| Compound | Symmetry | Case | Method | Remark | Theoretical band gap [eV] |
|---|---|---|---|---|---|
| Sn8TeS7 | Cm | - | HSE06 hybrid DFT | - | 0.95 |
| tetragonal AgInTe4Zn2 | I-4 | - | HSE06 hybrid DFT | - | 1.34 |
| rhombohedral As6In7P | R3m | uniaxial strain ε = +1% along [11-20] | r2SCAN meta-GGA | doubtful: the gap is so narrow that the bands may be crossed or inverted | 0.13 |
| orthorhombic I5In4Tl (100) | Immm | slab thickness = 4.8 Å | HSE06 hybrid DFT | - | 3.34 |
| orthorhombic CSe2 (carbon diselenide) | Pbcn | - | rMS-RPBEl | - | 2.54 |
| monoclinic C20H12F4N2 | P2_1/c | - | r2SCAN+rVV10 | - | 2.06 |
| NbVSi | P4/nmm | - | r2SCAN meta-GGA | - | 0.00 |
| trigonal S5TeZr3 | P3m1 | uniaxial strain ε = +3% along [11-20] | MN12-SX | - | 0.00 |